Crystal & Symmetry & Functional & Remark & Result \\
\hline
InVP₂Cl₂ & Cm & PBE+D3(BJ) & - & unit cell volume 282.9 Å³; number of formula units Z 2 \\
intermetallic MgZrPd$_{2}$ & P4/mmm, #123 & PBEsol & - & unit cell volume 67.45 Å³; number of atoms in the cell 4 \\
InSiS3 & R-3 & r2SCAN+rVV10 & - & unit cell volume (hexagonal axes) 651.9 Å³; number of atoms in the cell 30; volume per atom 21.73 Å³ \\
HgGaAlS$_{3}$Se & P1, #1 & PBEsol & - & unit cell volume 160.4 Å³; number of atoms in the cell 7 \\
As2PS6 & P-31m & rev-vdW-DF2 & - & unit cell volume (9 atoms) 183.0 Å³ \\
Au2CuAg2Sn & R3m & HSE06 & doubtful: this method may have relaxed the cell to another structure than the given one & unit cell volume (hexagonal axes, 18 atoms) 341.6 Å³; volume per atom 18.98 Å³ \\
Au$_{4}$H$_{4}$Se$_{3}$S & Cm, #8 & HSE06+D3(BJ) & - & unit cell volume (24 atoms) 461.0 Å³ \\
copper cadmium gallium sulfide CuCdGaS$_{3}$ & Cm, #8 & PBEsol & - & unit cell volume (12 atoms) 242.8 Å³ \\
SiPd$_{2}$ & I4/mmm, #139 & PBEsol & - & unit cell volume 82.71 Å³; number of formula units Z 2 \\
argyrodite Li$_{6}$O(PO$_{4}$)Cl & - & r²SCAN & - & unit cell volume (52 atoms) 552.8 Å³ \\
Be2CON2 & Pmc21 & r2SCAN+rVV10 & - & unit cell volume (12 atoms) 86.28 Å³ \\
rutile osmium dioxide & - & PET-OMAD-S (machine-learned potential) & - & unit cell volume 63.08 Å³; number of atoms in the cell 6; volume per atom 10.51 Å³ \\
intermetallic LaZrZn$_{6}$ & P$\bar{6}$m2, #187 & MACE-MPA-0 (machine-learned potential) & - & unit cell volume 149.8 Å³; number of formula units Z 1 \\
indium aluminum phosphide InAl$_{2}$P$_{3}$ & P3m1, #156 & r²SCAN & - & unit cell volume (6 atoms) 133.1 Å³; volume per atom 22.19 Å³ \\
CsRbZrF6 & P3m1 & PBEsol & - & unit cell volume 165.5 Å³; number of atoms in the cell 9 \\
tetrahedrite Cu$_{12}$Sb$_{4}$S$_{13}$ & - & AM05 & - & unit cell volume (58 atoms) 1062 Å³ \\